DFT results

1. C4O2S4 (P21/c), scheme: MBD, parts: molecules: HSE06+TS (on r²SCAN+rVV10's structures) TS-corrected HSE06 lattice energy E_latt 88.5 kJ/mol